DFT results

1. NaBaBO3 [C2/m]: r²SCAN isochoric heat capacity (50 K) 24.6 J/(mol K), isochoric heat capacity (100 K) 60.6 J/(mol K), isochoric heat capacity (200 K) 92.4 J/(mol K), isochoric heat capacity (298 K) 108.6 J/(mol K), isochoric heat capacity (600 K) 132.6 J/(mol K), isochoric heat capacity (1000 K) 142.2 J/(mol K)